First-principles data

trigonal PbMgNiF₆ (space group No. 163)
functional: r2SCAN+U
ΘCW: -1.0 K

rhombohedral Fe₂SiO₄ (space group No. 148)
functional: r2SCAN+U
ΘCW: -4.1 K
observed: Fe2SiO4 (fayalite, Pnma): Curie-Weiss temperature -37 K

Y2Co2Ga3 (space group C2/m)
functional: DFT (r2SCAN)
remark: The state that began with all its spins parallel has lost its moments, and lies 20 meV per spin above this order in r2SCAN, which is far less than parallel spins do in the model. So its spins don't follow the model, and none of these values can be relied on
ΘCW: -275 K

hexagonal Gd₃MgAlS₇ (space group No. 173)
functional: DFT (r2SCAN)
ΘCW: -6.7 K

monoclinic K₃GdAs₂S₈ (space group No. 15)
functional: r2SCAN+rVV10
ΘCW: 1.9 K

Na3Mo(PO4)2 (space group P-3m1)
functional: r2SCAN+U
ΘCW: -78 K

triclinic NaCo₂(SO₃)₂(OH)·H₂O (space group No. 2)
functional: r2SCAN+U+rVV10
ΘCW: -34 K

triclinic Mn₂IrS₆ (space group No. 2)
functional: r2SCAN+rVV10
ΘCW: -132 K

monoclinic K₄IrO₄ (space group No. 12)
functional: DFT (r2SCAN)
ΘCW: -9.0 K